First-principles data

Nd2NiMnO6 [P21/c]
functional: PBEsol, Reuss's bound at 300 K
bulk modulus in the Reuss approximation at 300 K calculated with the PBEsol functional: 170.6 GPa